formula & symmetry & system & theory & remark & result \\
\hline
AgHgAsO4 & Cmcm & (111) surface & r²SCAN & - & surface ionization potential 6.37 eV \\
Sr5Ta4O15 & P-3m1 & - & r²SCAN & - & shear modulus G 63.0 GPa; Young's modulus 164 GPa; negative ratio of transverse to axial strain 0.30; mass density 7.27 g/cm^3; modulus of hydrostatic compression 136 GPa; elastic anisotropy (universal index) 0.69 \\
Nb2CoTa5 & Imm2 & - & r²SCAN+rVV10 & - & theoretical band gap Eg 0.00 eV \\
Sr2ErCu2GaO7 & Ima2 & - & r²SCAN+U & 4f levels left out & hull distance 2 meV atom⁻¹; mass density 6.47 g/cm^3; net magnetic moment excluding 4f moments 0.00 μB per formula unit \\
SrMgGe & Pnma & Li substitutional on Mg, in the growth that favours it most & r²SCAN with HSE06 band edges & - & formation energy (charge 0, Fermi level at VBM) -0.04 eV; formation energy (charge -1, Fermi level at VBM) -0.03 eV \\
YWN3 & P21/m & at 300 K & r²SCAN & - & cubic force at classical thermal amplitudes (% of harmonic) 13; percentage contribution of four-phonon processes to the scattering of heat-carrying phonons 4; 100 × κC/(κP + κC) 3 \\
ZnHfO3 & Pnma & - & GGA-PBEsol & - & formation enthalpy -2.69 eV/atom \\
SnNb(PO4)2 & C2/m & - & r²SCAN shifted to the HSE06 gap & - & 589 nm refractive index along an indicatrix axis inclined at 15° to b 1.91; refractive index for 589 nm light polarised at an angle of 32° to the a-axis 1.93; 589 nm refractive index for polarization 31° off the c-axis 2.00 \\